DFT results

crystal & space group & functional & remark & result \\
\hline
CaZn3O4 & Pm & r²SCAN & - & net moment per formula unit 0.00 μB \\
Pt10FeNi & P2/m & r2SCAN+rVV10 & not the ground state & magnetic moment 6.65 μB/formula unit \\
cubic ScMnCo$_{2}$ & Fm$\bar{3}$m, No. 225 & r²SCAN & - & total magnetic moment 4.43 μB/formula unit \\
orthorhombic Ru$_{3}$Co$_{2}$Ni & Cmmm, No. 65 & GGA-PBE & another spin order may be lower & total magnetic moment per formula unit 2.06 μB \\
Zr3Ni8Au & P3m1 & r²SCAN & - & net magnetic moment per formula unit 0.19 μB \\
tetragonal HfMo$_{2}$N & P4/nmm, No. 129 & r²SCAN & - & magnetic moment 0.00 μB/formula unit \\
rhombohedral FrAmF$_{6}$ & R$\bar{3}$, No. 148 & r²SCAN & - & net magnetic moment per formula unit 4.0 μB \\
tetragonal Fe$_{15}$GaAl$_{4}$ & P4/mmm, No. 123 & r²SCAN & - & total magnetic moment 36.06 μB/formula unit \\
AuCu3-type MgPd$_{3}$ & - & r²SCAN & - & net magnetic moment 0.00 μB per formula unit \\
HgZrS2 & C2/m & HSE06+D3 & - & magnetic moment 0.00 μB per formula unit \\
orthorhombic WCo$_{5}$ & Cmmm, No. 65 & GGA-PBEsol & another spin order may be lower & magnetic moment per formula unit 3.71 μB \\
trigonal copper indium selenophosphate & P$\bar{3}$1c, No. 163 & HSE06+D3 & - & net magnetic moment per formula unit 0.00 μB \\